First-principles data

PET-MAD-S 1.6 (machine-learned potential) gives Ti4MoWC4 (Pm, monoclinic) (+0.75% biaxial strain in the (001) plane) an E_strain of 1.643 meV/atom and a mean in-plane stress σ_∥ (positive = tensile) of 2.956 GPa.
DFT-r2SCAN predicts that K4HClBr2 (P2/m) (+2.25% biaxial strain in the (001) plane) has an E_strain of 2.402 meV/atom and a mean in-plane stress σ_∥ (positive = tensile) of 0.521 GPa.
SCAN predicts that KAgO2 (Pmmm) (-3% biaxial strain in the (001) plane, other dimensions held) has an E_strain of 16.38 meV/atom and a mean in-plane stress σ_∥ (positive = tensile) of -5.666 GPa.
Tersoff (force field) gives zinc-blende GaN (F-43m, cubic) (+4.5% shear strain between [110] and [001]) an E_strain of 9.222 meV/atom and a shearing stress (τ) of 5.773 GPa.
PET-OMat-S (machine-learned potential) gives AgIr7 (P4/mmm, tetragonal) (-1% biaxial strain in the (110) plane) an E_strain of 4.285 meV/atom and a mean in-plane stress σ_∥ (positive = tensile) of -4.723 GPa.
PET-OMat-S+D3(BJ) (machine-learned potential) gives CdMgSSe (R3m, rhombohedral) (+0.75% biaxial strain in the (0001) plane) an E_strain of 0.785 meV/atom and a mean in-plane stress σ_∥ (positive = tensile) of 0.656 GPa.
PET-OMat-S (machine-learned potential) gives Co3Pd4Ni (Pmm2, orthorhombic) (+0.5% uniaxial strain along [010]) an E_strain of 0.228 meV/atom and a longitudinal stress in uniaxial tension (+) or compression (−) of 1.082 GPa.
PET-MAD-S 1.6 (machine-learned potential) predicts that perovskite LaInO3 (-1.5% uniaxial strain along [100]) has an E_strain of 1.516 meV/atom and a longitudinal stress in uniaxial tension (+) or compression (−) of -2.268 GPa.
PET-OMat-S (machine-learned potential) gives ScGaAl2N4 (Pm, monoclinic) (-0.5% biaxial strain in the (100) plane) an E_strain of 0.618 meV/atom and a mean in-plane stress σ_∥ (positive = tensile) of -1.680 GPa.
DFT (LDA) predicts that Cu2CdSiS2Te2 (C2, monoclinic) (-1% uniaxial strain along [001]) has an E_strain of 0.360 meV/atom and a longitudinal stress in uniaxial tension (+) or compression (−) of -0.510 GPa.
DFT-r2SCAN gives Cu4Ge2TeSSe4 (Cm, monoclinic) (-2% biaxial strain in the (010) plane) an E_strain of 7.274 meV/atom and a mean in-plane stress σ_∥ (positive = tensile) of -2.570 GPa.
r²SCAN+D3(BJ) gives MgSe (P4_2/mnm, tetragonal) (+1.6% biaxial strain in the (100) plane, other dimensions held) an E_strain of 4.520 meV/atom and a mean in-plane stress σ_∥ (positive = tensile) of 1.649 GPa.
PET-MAD-S 1.6 (machine-learned potential) predicts that Ti3TaAl2N2 (P-3m1) (-1% uniaxial strain along [11-20]) has an E_strain of 1.098 meV/atom and a longitudinal stress in uniaxial tension (+) or compression (−) of -2.568 GPa.
PET-MAD-S 1.6 (machine-learned potential) gives wurtzite CdSe (P63mc) (+1.5% uniaxial strain along [11-20], other dimensions held) an E_strain of 1.384 meV/atom and a longitudinal stress in uniaxial tension (+) or compression (−) of 1.019 GPa.
PET-OMat-S (machine-learned potential) predicts that Mn2Ga3 (P-3m1) (-2.4% biaxial strain in the (0001) plane) has an E_strain of 12.40 meV/atom and a mean in-plane stress σ_∥ (positive = tensile) of -5.598 GPa.
DFT-r2SCAN gives β-Mg2Si (-2% biaxial strain in the (111) plane) an E_strain of 7.892 meV/atom and a mean in-plane stress σ_∥ (positive = tensile) of -3.105 GPa.
SevenNet-l3i5 (machine-learned potential) gives Rb2MgCdF6 (Fm-3m, cubic) (+2.25% biaxial strain in the (001) plane, other dimensions held) an E_strain of 6.792 meV/atom and a mean in-plane stress σ_∥ (positive = tensile) of 2.846 GPa.
rigid-ion Morse (force field) gives Sr2ZnO3 (Pnma, orthorhombic) (-1% biaxial strain in the (100) plane) an E_strain of 1.190 meV/atom and a mean in-plane stress σ_∥ (positive = tensile) of -1.310 GPa.
PET-OMat-S (machine-learned potential) gives PuB2C (R-3m, rhombohedral) (+4.5% biaxial strain in the (10-10) plane) an E_strain of 43.08 meV/atom and a mean in-plane stress σ_∥ (positive = tensile) of 12.55 GPa.
PET-OMAD-S (machine-learned potential) gives MgMoN2 (P6_3/mmc, hexagonal) (+4.5% biaxial strain in the (10-10) plane, other dimensions held) an E_strain of 67.07 meV/atom and a mean in-plane stress σ_∥ (positive = tensile) of 22.47 GPa.
GFN1-xTB (tight binding) predicts that Pb3CdTe4 (Pmmm) (-1% biaxial strain in the (001) plane) has an E_strain of 2.853 meV/atom and a mean in-plane stress σ_∥ (positive = tensile) of -1.457 GPa.
PET-OMat-S (machine-learned potential) predicts that Mg2Cu3S4Te (R3m, rhombohedral) (-3% uniaxial strain along [0001]) has an E_strain of 4.665 meV/atom and a longitudinal stress in uniaxial tension (+) or compression (−) of -2.328 GPa.
DFT-r2SCAN predicts that K2NaBi (P6_3/mmc, hexagonal) (-2% biaxial strain in the (0001) plane) has an E_strain of 3.780 meV/atom and a mean in-plane stress σ_∥ (positive = tensile) of -0.792 GPa.
SCAN+rVV10 predicts that C40 CrSi2 (P6_222, hexagonal) (-1% uniaxial strain along [11-20]) has an E_strain of 1.512 meV/atom and a longitudinal stress in uniaxial tension (+) or compression (−) of -4.150 GPa.
MACE-MPA-0 (machine-learned potential) predicts that MnP-type NiSi (+0.75% uniaxial strain along [010]) has an E_strain of 0.121 meV/atom and a longitudinal stress in uniaxial tension (+) or compression (−) of 0.427 GPa.
r²SCAN+rVV10 predicts that InGaTe3 (Cmc2_1, orthorhombic) (+1.5% uniaxial strain along [100]) has an E_strain of 1.302 meV/atom and a longitudinal stress in uniaxial tension (+) or compression (−) of 0.850 GPa.
r²SCAN+D3(BJ) predicts that TeSe2 (R-3m, rhombohedral) (+3% biaxial strain in the (0001) plane) has an E_strain of 13.32 meV/atom and a mean in-plane stress σ_∥ (positive = tensile) of 2.448 GPa.
DFT-PBEsol predicts that Sn3Ge3Se5Te (P4mm, tetragonal) (+1.6% biaxial strain in the (001) plane, other dimensions held) has an E_strain of 5.715 meV/atom and a mean in-plane stress σ_∥ (positive = tensile) of 2.335 GPa.
PET-OMat-S (machine-learned potential) gives Sr2Fe4GeP3 (Amm2, orthorhombic) (+2.25% shear strain between [100] and [010]) an E_strain of 1.953 meV/atom and a shearing stress (τ) of 1.667 GPa.
rigid-ion Morse (force field) predicts that SiO2 (Ibam, orthorhombic) (-3.6% biaxial strain in the (010) plane) has an E_strain of 15.43 meV/atom and a mean in-plane stress σ_∥ (positive = tensile) of -5.998 GPa.
DFT (LDA) gives wurtzite ZnO (P6_3mc, hexagonal) (+0.8% biaxial strain in the (10-10) plane) an E_strain of 0.836 meV/atom and a mean in-plane stress σ_∥ (positive = tensile) of 1.618 GPa.
MACE-MPA-0 (machine-learned potential) predicts that K2SeS (P6_3mc, hexagonal) (+3% biaxial strain in the (0001) plane) has an E_strain of 7.242 meV/atom and a mean in-plane stress σ_∥ (positive = tensile) of 1.115 GPa.